Crystal	Space group	Theory	Result	measured
NiAs-type AlP	No. 194	r2SCAN	energy above the convex hull 309 meV atom⁻¹; atomization energy per atom 3.92 eV per atom; density of states at the Fermi level 0.10 per eV per atom; unrenormalized Sommerfeld coefficient γ0 0.46 mJ/(mol K²); ρ 3.01 g/cc	AlP (zincblende, F-43m): cohesive energy = 198 kcal/mol, density = 2.42 g/cm³ (298 K)
C3In3V2Zr4	No. 15	r2SCAN	energy above the convex hull 51 meV atom⁻¹; atomization energy per atom 5.83 eV per atom; density of states at the Fermi level 0.42 per eV per atom; unrenormalized Sommerfeld coefficient γ0 11.8 mJ/(mol K²); ρ 7.09 g/cc	-
Ni3IrSe8	P-3m1	r2SCAN+rVV10	energy above the convex hull 16 meV atom⁻¹; atomization energy per atom 4.01 eV per atom; density of states at the Fermi level 0.33 per eV per atom; unrenormalized Sommerfeld coefficient γ0 9.2 mJ/(mol K²); ρ 7.44 g/cc; formation energy E_f calculated with spin–orbit coupling (SOC) -0.347 eV per atom	-
Ag3AlAu6	No. 11	r2SCAN	energy above the convex hull 14 meV atom⁻¹; atomization energy per atom 3.41 eV per atom; density of states at the Fermi level 0.28 per eV per atom; unrenormalized Sommerfeld coefficient γ0 6.5 mJ/(mol K²); ρ 14.81 g/cc; formation energy E_f calculated with spin–orbit coupling (SOC) -0.139 eV per atom	-
AuNb14W	No. 65	r2SCAN	energy above the convex hull 15 meV atom⁻¹; atomization energy per atom 6.37 eV per atom; density of states at the Fermi level 0.91 per eV per atom; unrenormalized Sommerfeld coefficient γ0 34.2 mJ/(mol K²); ρ 9.83 g/cc; formation energy E_f calculated with spin–orbit coupling (SOC) -0.037 eV per atom	-
CaPd2Sn2	C2/m	r2SCAN	energy above the convex hull 17 meV atom⁻¹; atomization energy per atom 4.05 eV per atom; density of states at the Fermi level 0.32 per eV per atom; unrenormalized Sommerfeld coefficient γ0 3.75 mJ/(mol K²); ρ 7.12 g/cc; formation energy E_f calculated with spin–orbit coupling (SOC) -0.686 eV per atom	-
GaO2V	No. 12	r2SCAN+U	energy above the convex hull 179 meV atom⁻¹; density of states at the Fermi level 0.06 per eV per atom; unrenormalized Sommerfeld coefficient γ0 0.52 mJ/(mol K²); ρ 5.51 g/cc	-
Pt3Si2Zr	No. 12	r2SCAN	energy above the convex hull 70 meV atom⁻¹; atomization energy per atom 6.28 eV per atom; density of states at the Fermi level 0.27 per eV per atom; unrenormalized Sommerfeld coefficient γ0 3.84 mJ/(mol K²); ρ 12.63 g/cc; formation energy E_f calculated with spin–orbit coupling (SOC) -0.910 eV per atom	-
Al4Mn3Pd	No. 47	r2SCAN	energy above the convex hull 38 meV atom⁻¹; atomization energy per atom 3.96 eV per atom; density of states at the Fermi level 0.44 per eV per atom; unrenormalized Sommerfeld coefficient γ0 8.40 mJ/(mol K²); ρ 5.64 g/cc	-
Y3AuGa12	P4/mmm	r2SCAN	energy above the convex hull 116 meV atom⁻¹; atomization energy per atom 3.49 eV per atom; density of states at the Fermi level 0.33 per eV per atom; unrenormalized Sommerfeld coefficient γ0 12.6 mJ/(mol K²); ρ 7.16 g/cc; formation energy E_f calculated with spin–orbit coupling (SOC) -0.375 eV per atom	-
AlHf10NbSb4	No. 97	r2SCAN	energy above the convex hull 50 meV atom⁻¹; atomization energy per atom 5.69 eV per atom; density of states at the Fermi level 0.76 per eV per atom; unrenormalized Sommerfeld coefficient γ0 28.8 mJ/(mol K²); ρ 11.69 g/cc; formation energy E_f calculated with spin–orbit coupling (SOC) -0.452 eV per atom	-
AgBa6PdRh2	No. 146	r2SCAN	energy above the convex hull 71 meV atom⁻¹; atomization energy per atom 3.24 eV per atom; density of states at the Fermi level 0.68 per eV per atom; unrenormalized Sommerfeld coefficient γ0 16.1 mJ/(mol K²); ρ 5.23 g/cc	-
AgIn4Pt2	No. 166	r2SCAN	energy above the convex hull 91 meV atom⁻¹; atomization energy per atom 3.83 eV per atom; density of states at the Fermi level 0.38 per eV per atom; unrenormalized Sommerfeld coefficient γ0 6.30 mJ/(mol K²); ρ 10.29 g/cc; formation energy E_f calculated with spin–orbit coupling (SOC) -0.412 eV per atom	-
Si	Ia-3	r2SCAN	energy above the convex hull 186 meV atom⁻¹; atomization energy per atom 4.48 eV per atom; density of states at the Fermi level 0.04 per eV per atom; unrenormalized Sommerfeld coefficient γ0 0.09 mJ/(mol K²); ρ 2.54 g/cc	density = 2.559 g/cm³ (Si-III (gamma), cubic, metastable, after pressure release); Si (Fd-3m): Sommerfeld coefficient = 0.02102 mJ/(mol K²) (inhomogeneous doped ingot, impurity content unknown, before irradiation, low-temperature calorimetry); Si (diamond type, Fd-3m): cohesive energy = 4.68 eV per atom (Born-Haber cycle)
AlAu2Nb	No. 123	r2SCAN	energy above the convex hull 63 meV atom⁻¹; atomization energy per atom 4.48 eV per atom; density of states at the Fermi level 0.50 per eV per atom; unrenormalized Sommerfeld coefficient γ0 4.76 mJ/(mol K²); ρ 12.79 g/cc; formation energy E_f calculated with spin–orbit coupling (SOC) -0.292 eV per atom	-
Au6NSr12	No. 148	r2SCAN	energy above the convex hull 39 meV atom⁻¹; atomization energy per atom 3.09 eV per atom; density of states at the Fermi level 0.52 per eV per atom; unrenormalized Sommerfeld coefficient γ0 23.2 mJ/(mol K²); ρ 5.57 g/cc; formation energy E_f calculated with spin–orbit coupling (SOC) -0.623 eV per atom	-
AlAs3Ca2Pt7	No. 119	r2SCAN	energy above the convex hull 24 meV atom⁻¹; atomization energy per atom 5.17 eV per atom; density of states at the Fermi level 0.31 per eV per atom; unrenormalized Sommerfeld coefficient γ0 9.6 mJ/(mol K²); ρ 12.1 g/cc; formation energy E_f calculated with spin–orbit coupling (SOC) -0.824 eV per atom	-
BaGa12Pd6	No. 166	r2SCAN	energy above the convex hull 42 meV atom⁻¹; atomization energy per atom 3.71 eV per atom; density of states at the Fermi level 0.26 per eV per atom; unrenormalized Sommerfeld coefficient γ0 11.8 mJ/(mol K²); ρ 8.04 g/cc	-
In2Sn6Sr	No. 65	r2SCAN	energy above the convex hull 167 meV atom⁻¹; atomization energy per atom 2.95 eV per atom; density of states at the Fermi level 0.40 per eV per atom; unrenormalized Sommerfeld coefficient γ0 8.55 mJ/(mol K²); ρ 6.68 g/cc; formation energy E_f calculated with spin–orbit coupling (SOC) -0.047 eV per atom	-
Sc3Ag2Al	P4/mmm	r2SCAN	energy above the convex hull 0.0 meV atom⁻¹; atomization energy per atom 3.91 eV per atom; density of states at the Fermi level 0.53 per eV per atom; unrenormalized Sommerfeld coefficient γ0 7.50 mJ/(mol K²); ρ 5.29 g/cc	-
Ca2IrN2Pt	No. 47	r2SCAN	energy above the convex hull 0.0 meV atom⁻¹; atomization energy per atom 5.23 eV per atom; density of states at the Fermi level 0.27 per eV per atom; unrenormalized Sommerfeld coefficient γ0 3.78 mJ/(mol K²); ρ 8.20 g/cc; formation energy E_f calculated with spin–orbit coupling (SOC) -0.794 eV per atom	-
CuScY2	No. 99	r2SCAN	energy above the convex hull 83 meV atom⁻¹; atomization energy per atom 4.10 eV per atom; density of states at the Fermi level 0.93 per eV per atom; unrenormalized Sommerfeld coefficient γ0 8.72 mJ/(mol K²); ρ 4.73 g/cc	-
CuMnPd14	No. 123	r2SCAN	energy above the convex hull 2 meV atom⁻¹; atomization energy per atom 4.15 eV per atom; density of states at the Fermi level 1.04 per eV per atom; unrenormalized Sommerfeld coefficient γ0 39.0 mJ/(mol K²); ρ 11.33 g/cc	-
Ce2KS6	No. 71	r2SCAN+rVV10	energy above the convex hull 0.0 meV atom⁻¹; atomization energy per atom 4.84 eV per atom; density of states at the Fermi level 0.52 per eV per atom; unrenormalized Sommerfeld coefficient γ0 10.98 mJ/(mol K²); ρ 3.77 g/cc	-